Formula; Space group; Theory; Result
Y2Mg3Cu4; C2/m, monoclinic; DFT-r2SCAN; cell volume (Z = 2) 344.2 Å³
ordered Nb0.5Ta0.5N; P-6m2, hexagonal; MACE-MPA-0 (machine-learned potential); unit cell volume (4 atoms) 43.64 Å³
Ra2TlTaO6; Fm-3m; DFT-r2SCAN; "unit-cell volume 617.7 Å³; number of formula units Z 4"
V3AlC2; P63/mmc, hexagonal; MACE-MPA-0 (machine-learned potential); "cell volume V (12 atoms) 131.2 Å³; volume per atom 10.94 Å³"
Sc3SnN; Pm-3m, cubic; DFT-PBE; "unit cell volume 89.24 Å³; number of atoms in the cell 5; volume per atom 17.85 Å³"
Ti2MoS4Se2; Cm, monoclinic; rev-vdW-DF2; "cell volume (18 atoms) 341.8 Å³; volume per atom 18.99 Å³"
Co2Mn; I4/mcm; DFT-PBEsol; "cell volume V 129.4 Å³; number of atoms in the cell 12; volume per atom 10.78 Å³"
Ti3C2; P-3m1; r²SCAN+SOC; "conventional cell volume 60.34 Å³; number of formula units Z 1"
NiPt3GeSi3; Pm, monoclinic; DFT-PBE; "cell volume V (8 atoms) 119.8 Å³; volume per atom 14.97 Å³"
Sc3RuRh2; P4/mmm; DFT-r2SCAN; "cell volume 98.52 Å³; number of formula units Z 1; volume per atom 16.42 Å³"
Pb2HgS2Te; Cm, monoclinic; PET-MAD-S 1.6 (machine-learned potential); "volume of the conventional unit cell 365.1 Å³; number of atoms in the cell 12"
IrPTe; P213, cubic; DFT-r2SCAN; "unit cell volume 222.9 Å³; number of atoms in the cell 12"